When electrons in BiAsTeSe2 in R3m is calculated with r²SCAN + spin-orbit coupling (remark: The undoped crystal's own electrons and holes change the coefficient by 10 μV/K or more up to 10¹⁹ per cm³ at 600 K and up to 10¹⁹ at 900 K, and the second set's often at heavier doping and lower temperature too. Those values hang on the gap, and on giving electrons and holes the same relaxation time. r2SCAN usually makes a gap too narrow. HSE06 gives these bands a gap of 0.24 eV), the maximum PF/τ at 300 K is 3.9 ×10¹⁰ W/(m K² s), the maximum PF/τ at 600 K is 12 ×10¹⁰ W/(m K² s) and the maximum PF/τ at 900 K is 31 ×10¹⁰ W/(m K² s).

When p-type transport in tetragonal NaAlH4 is calculated with HSE06 + spin-orbit coupling, the maximum PF/τ at 300 K is 28 ×10¹⁰ W/(m K² s), the maximum PF/τ at 600 K is 48 ×10¹⁰ W/(m K² s) and the maximum PF/τ at 900 K is 59 ×10¹⁰ W/(m K² s).

When mobile electrons in coccinite (HgI2) is calculated with HSE06 + spin-orbit coupling, the maximum PF/τ at 300 K is 1.8 ×10¹⁰ W/(m K² s), the maximum PF/τ at 600 K is 5.9 ×10¹⁰ W/(m K² s) and the maximum PF/τ at 900 K is 13 ×10¹⁰ W/(m K² s).

When electrons in Zn2Ge2As3P in C2 is calculated with HSE06 + spin-orbit coupling, the maximum PF/τ at 300 K is 16 ×10¹⁰ W/(m K² s), the maximum PF/τ at 600 K is 55 ×10¹⁰ W/(m K² s) and the maximum PF/τ at 900 K is 100 ×10¹⁰ W/(m K² s).

We ran HSE06 + spin-orbit coupling on mobile electrons in monoclinic Ba2Mg3Si4 in #12 and found that its maximum PF/τ at 300 K is 10 ×10¹⁰ W/(m K² s), its maximum PF/τ at 600 K is 17 ×10¹⁰ W/(m K² s) and its maximum PF/τ at 900 K is 17 ×10¹⁰ W/(m K² s).

When holes in Rb2KScF6 in I4/m is calculated with HSE06 + spin-orbit coupling (remark: The holes are so heavy that they may hop rather than move in bands, which the calculation assumes), the maximum PF/τ at 300 K is 5.5 ×10¹⁰ W/(m K² s), the maximum PF/τ at 600 K is 6.2 ×10¹⁰ W/(m K² s) and the maximum PF/τ at 900 K is 6.5 ×10¹⁰ W/(m K² s).

We ran r²SCAN + spin-orbit coupling on holes in LuGaO3 in P63/mmc and found that its maximum PF/τ at 300 K is 8.9 ×10¹⁰ W/(m K² s), its maximum PF/τ at 600 K is 19 ×10¹⁰ W/(m K² s) and its maximum PF/τ at 900 K is 28 ×10¹⁰ W/(m K² s).

When p-type transport in orthorhombic Na2Mg2RuH8 in #55 is calculated with r²SCAN + spin-orbit coupling (remark: The holes are so heavy that they may hop rather than move in bands, which the calculation assumes), the maximum PF/τ at 300 K is 6.2 ×10¹⁰ W/(m K² s), the maximum PF/τ at 600 K is 7.3 ×10¹⁰ W/(m K² s) and the maximum PF/τ at 900 K is 7.5 ×10¹⁰ W/(m K² s).

We ran HSE06 + spin-orbit coupling on p-type transport in monoclinic PdBr2 in #15 and found that its maximum PF/τ at 300 K is 5.5 ×10¹⁰ W/(m K² s), its maximum PF/τ at 600 K is 14 ×10¹⁰ W/(m K² s) and its maximum PF/τ at 900 K is 22 ×10¹⁰ W/(m K² s).

When p-type transport in triclinic CaBi6O4(PO4)4 in #2 is calculated with r²SCAN + spin-orbit coupling, the maximum PF/τ at 300 K is 8.2 ×10¹⁰ W/(m K² s), the maximum PF/τ at 600 K is 8.8 ×10¹⁰ W/(m K² s) and the maximum PF/τ at 900 K is 9.7 ×10¹⁰ W/(m K² s).

When holes in BaTa2O3(PO4)2 in R-3m is calculated with HSE06 + spin-orbit coupling, the maximum PF/τ at 300 K is 33 ×10¹⁰ W/(m K² s), the maximum PF/τ at 600 K is 43 ×10¹⁰ W/(m K² s) and the maximum PF/τ at 900 K is 46 ×10¹⁰ W/(m K² s).

When mobile electrons in hexagonal Te2Se in #186 is calculated with r²SCAN + spin-orbit coupling (remark: The undoped crystal's own electrons and holes change the coefficient by 10 μV/K or more up to 10¹⁹ per cm³ at 600 K and up to 10²⁰ at 900 K, and the second set's often at heavier doping and lower temperature too. Those values hang on the gap, and on giving electrons and holes the same relaxation time. r2SCAN usually makes a gap too narrow. HSE06 gives these bands a gap of 0.41 eV), the maximum PF/τ at 300 K is 7.2 ×10¹⁰ W/(m K² s), the maximum PF/τ at 600 K is 20 ×10¹⁰ W/(m K² s) and the maximum PF/τ at 900 K is 31 ×10¹⁰ W/(m K² s).

We ran HSE06 + spin-orbit coupling on holes in ThSiO4 in P21/c and found that its maximum PF/τ at 300 K is 7.8 ×10¹⁰ W/(m K² s), its maximum PF/τ at 600 K is 13 ×10¹⁰ W/(m K² s) and its maximum PF/τ at 900 K is 15 ×10¹⁰ W/(m K² s).

When mobile electrons in tetragonal AuCl in #141 is calculated with r²SCAN + spin-orbit coupling, the maximum PF/τ at 300 K is 2.7 ×10¹⁰ W/(m K² s), the maximum PF/τ at 600 K is 13 ×10¹⁰ W/(m K² s) and the maximum PF/τ at 900 K is 27 ×10¹⁰ W/(m K² s).

We ran HSE06 + spin-orbit coupling on p-type transport in monoclinic CaYCuTe3 in #11 and found that its maximum PF/τ at 300 K is 6.3 ×10¹⁰ W/(m K² s), its maximum PF/τ at 600 K is 17 ×10¹⁰ W/(m K² s) and its maximum PF/τ at 900 K is 26 ×10¹⁰ W/(m K² s).

When p-type transport in triclinic Ba2ZnSc(BO3)3 in #2 is calculated with HSE06 + spin-orbit coupling (remark: The holes are so heavy that they may hop rather than move in bands, which the calculation assumes), the maximum PF/τ at 300 K is 4.9 ×10¹⁰ W/(m K² s), the maximum PF/τ at 600 K is 5.5 ×10¹⁰ W/(m K² s) and the maximum PF/τ at 900 K is 5.5 ×10¹⁰ W/(m K² s).

When electrons in YSbS3 in P21/m is calculated with HSE06 + spin-orbit coupling, the maximum PF/τ at 300 K is 13 ×10¹⁰ W/(m K² s), the maximum PF/τ at 600 K is 25 ×10¹⁰ W/(m K² s) and the maximum PF/τ at 900 K is 33 ×10¹⁰ W/(m K² s).

We ran HSE06 + spin-orbit coupling on mobile electrons in monoclinic Ca2Sb2S5 in #14 and found that its maximum PF/τ at 300 K is 19 ×10¹⁰ W/(m K² s), its maximum PF/τ at 600 K is 30 ×10¹⁰ W/(m K² s) and its maximum PF/τ at 900 K is 37 ×10¹⁰ W/(m K² s).

When mobile electrons in orthorhombic Th2B2C3 in #58 is calculated with HSE06 + spin-orbit coupling, the maximum PF/τ at 600 K is 11 ×10¹⁰ W/(m K² s) and the maximum PF/τ at 900 K is 19 ×10¹⁰ W/(m K² s).

When mobile electrons in perovskite RbCaH3 is calculated with r²SCAN + spin-orbit coupling, the maximum PF/τ at 300 K is 9.1 ×10¹⁰ W/(m K² s), the maximum PF/τ at 600 K is 25 ×10¹⁰ W/(m K² s) and the maximum PF/τ at 900 K is 45 ×10¹⁰ W/(m K² s).

We ran r²SCAN + spin-orbit coupling on p-type transport in monoclinic La3SbO3 in #12 (remark: The undoped crystal's own electrons and holes change the coefficient by 10 μV/K or more up to 10¹⁸ per cm³ at 900 K, and the second set's often at heavier doping and lower temperature too. Those values hang on the gap, and on giving electrons and holes the same relaxation time. r2SCAN usually makes a gap too narrow. HSE06 gives these bands a gap of 1.26 eV) and found that its maximum PF/τ at 300 K is 22 ×10¹⁰ W/(m K² s), its maximum PF/τ at 600 K is 48 ×10¹⁰ W/(m K² s) and its maximum PF/τ at 900 K is 62 ×10¹⁰ W/(m K² s).

When electrons in ReNCl4 in I4 is calculated with HSE06 + spin-orbit coupling, the maximum PF/τ at 600 K is 12 ×10¹⁰ W/(m K² s) and the maximum PF/τ at 900 K is 14 ×10¹⁰ W/(m K² s).

When mobile electrons in tetragonal MgHfWO6 in #102 is calculated with HSE06 + spin-orbit coupling, the maximum PF/τ at 300 K is 11 ×10¹⁰ W/(m K² s), the maximum PF/τ at 600 K is 18 ×10¹⁰ W/(m K² s) and the maximum PF/τ at 900 K is 19 ×10¹⁰ W/(m K² s).

When mobile electrons in ilmenite-type CuVO3 in #148 is calculated with HSE06 + spin-orbit coupling, the maximum PF/τ at 300 K is 30 ×10¹⁰ W/(m K² s), the maximum PF/τ at 600 K is 43 ×10¹⁰ W/(m K² s) and the maximum PF/τ at 900 K is 45 ×10¹⁰ W/(m K² s).